DFT results

crystal & case & method & remark & result \\
\hline
non-crystalline O0.6364La0.1818Si0.1818 & Hf substitutional on La, mean of the individual site values & HSE & this method missed its lab check; a learned potential made the glass & vertical level above valence band (charge 0 to +1) 2.78 eV; vertical level below conduction band (charge 0 to +1) 3.06 eV; vertical level above valence band (charge -1 to 0) 1.73 eV; vertical level below conduction band (charge -1 to 0) 4.10 eV \\
non-crystalline Al0.4286O0.4286N0.1429 & C substitutional on O, mean of the individual site values & HSE & this method missed its lab check in oxides; a learned potential made the glass; only 1 of 6 sites gave a value & vertical level above valence band (charge 0 to -1) 5.04 eV; vertical level below conduction band (charge 0 to -1) -0.38 eV \\
amorphous SiO2 & Bi on Si's site, mean over sites & HSE & this method missed its lab check; a learned potential made the glass; HSE06 spreads holes too much in silica; only 1 of 6 sites gave a value & vertical level above valence band (charge -1 to -2) 8.61 eV; vertical level below conduction band (charge -1 to -2) -1.05 eV \\
amorphous InGaZnO4 & Cu on Ga's site, mean over sites & HSE & this method missed its lab check; a learned potential made the glass & vertical level above valence band (charge 0 to -1) 2.16 eV; vertical level below conduction band (charge 0 to -1) 0.53 eV; vertical level above valence band (charge -1 to 0) 0.14 eV; vertical level below conduction band (charge -1 to 0) 2.55 eV; vertical level above valence band (charge -2 to -1) 1.89 eV; vertical level below conduction band (charge -2 to -1) 0.80 eV \\
non-crystalline O0.6Y0.4 & Na at an interstitial site, mean of the individual site values & HSE & this method missed its lab check; a learned potential made the glass; only 2 of 6 sites gave a value & vertical level above valence band (charge 0 to +1) 3.42 eV; vertical level below conduction band (charge 0 to +1) 1.66 eV \\
amorphous HfAl2O5 & Al on Hf's site, mean over sites & HSE & this method missed its lab check; a learned potential made the glass; only 3 of 6 sites gave a value & vertical level above valence band (charge 0 to -1) 3.26 eV; vertical level below conduction band (charge 0 to -1) 2.60 eV \\
non-crystalline Al0.5N0.5 & C at an interstitial site, mean of the individual site values & HSE & this method missed its lab check in oxides; a learned potential made the glass & vertical level above valence band (charge +3 to +2) 1.42 eV; vertical level below conduction band (charge +3 to +2) 2.14 eV; vertical level above valence band (charge +2 to +1) 3.06 eV; vertical level below conduction band (charge +2 to +1) 0.46 eV; vertical level above valence band (charge +1 to +2) 0.38 eV; vertical level below conduction band (charge +1 to +2) 3.14 eV \\
non-crystalline O0.6667Hf0.1667Si0.1667 & In substitutional on Si, mean of the individual site values & HSE & this method missed its lab check; a learned potential made the glass & vertical level above valence band (charge 0 to -1) 3.16 eV; vertical level below conduction band (charge 0 to -1) 2.80 eV; vertical level above valence band (charge -2 to -1) 2.77 eV; vertical level below conduction band (charge -2 to -1) 3.17 eV; vertical level above valence band (charge -3 to -2) 2.70 eV; vertical level below conduction band (charge -3 to -2) 3.24 eV \\
non-crystalline O0.6Sr0.2Ti0.2 & W substitutional on Ti, mean of the individual site values & HSE & this method missed its lab check; a learned potential made the glass & vertical level above valence band (charge -1 to 0) 3.16 eV; vertical level below conduction band (charge -1 to 0) 1.69 eV \\
non-crystalline O0.4545Hf0.1818Si0.1818N0.1818 & P substitutional on Si, mean of the individual site values & HSE & this method missed its lab check in oxides; a learned potential made the glass & vertical level above valence band (charge -1 to 0) 0.25 eV; vertical level below conduction band (charge -1 to 0) 4.17 eV \\
non-crystalline Si–N (42.9 at.% Si and 57.1 at.% N) & Sc substitutional on Si, mean of the individual site values & HSE & this method missed its lab check in oxides; a learned potential made the glass; only 1 of 6 sites gave a value & vertical level above valence band (charge -1 to 0) 0.63 eV; vertical level below conduction band (charge -1 to 0) 3.85 eV \\
non-crystalline O0.6667Zr0.3333 & Hf substitutional on Zr, mean of the individual site values & HSE & this method missed its lab check; a learned potential made the glass; only 1 of 6 sites gave a value & vertical level above valence band (charge +1 to 0) 2.20 eV; vertical level below conduction band (charge +1 to 0) 3.15 eV \\
amorphous In2O3 & In vacancy, mean over sites & HSE & this method missed its lab check; a learned potential made the glass; only 3 of 6 sites gave a value & vertical level above valence band (charge -3 to -2) 0.51 eV; vertical level below conduction band (charge -3 to -2) 1.60 eV \\
non-crystalline O0.6364Zr0.1818Al0.1818 & S substitutional on O, mean of the individual site values & HSE & this method missed its lab check; a learned potential made the glass; only 1 of 6 sites gave a value & vertical level above valence band (charge 0 to -1) 5.33 eV; vertical level below conduction band (charge 0 to -1) 0.22 eV; vertical level above valence band (charge -1 to 0) 3.44 eV; vertical level below conduction band (charge -1 to 0) 2.10 eV \\
non-crystalline O0.7143Nb0.2857 & S substitutional on O, mean of the individual site values & HSE & this method missed its lab check; a learned potential made the glass & vertical level above valence band (charge +1 to +2) 0.60 eV; vertical level below conduction band (charge +1 to +2) 3.73 eV; vertical level above valence band (charge +1 to 0) 3.22 eV; vertical level below conduction band (charge +1 to 0) 1.10 eV; vertical level above valence band (charge 0 to +1) 0.79 eV; vertical level below conduction band (charge 0 to +1) 3.52 eV \\
non-crystalline O0.6667Sn0.3333 & Ag at an interstitial site, mean of the individual site values & HSE & this method missed its lab check; a learned potential made the glass; often inside a band & vertical level above valence band (charge +2 to +3) -0.52 eV; vertical level below conduction band (charge +2 to +3) 2.83 eV; vertical level above valence band (charge +2 to +1) 2.35 eV; vertical level below conduction band (charge +2 to +1) -0.04 eV \\